DFT results

LuNaO2 (space group P63/mmc, #194) by DFT-PBE => conventional cell volume 109.4 Å³, number of formula units Z 2